Simulation summary

Within r²SCAN+rVV10 with HSE06 band edges, Fm-3m Ir(100) on I-42d CaGeN2(001) (remark: this method failed a lab check: a barrier's change between two metals on one substrate) is found to have a Schottky barrier Φn of 2.75 eV and a Schottky barrier Φp of 1.25 eV.